{"formula": "In3Sn", "sg": "I4/mmm", "xc": "PBEsol", "remark": "doubtful: the cell and its end members may not have kept one structure", "ΔE_mix vs. I4/mmm In and I4/mmm Sn [meV per atom]": 6.048}
{"formula": "InSn", "sg": "P4/mmm", "xc": "r2SCAN+rVV10", "remark": "doubtful: it includes the strain energy of another functional's geometry", "ΔE_mix vs. I4/mmm In and I4/mmm Sn [meV per atom]": 5.741}